Computed values

compound; symmetry; method; unit-cell volume (hexagonal axes) [Å³]; number of formula units Z; volume per atom [Å³]
Ga2NiCo4Cu; R-3m; DFT-r2SCAN; 271.7; 3; 11.32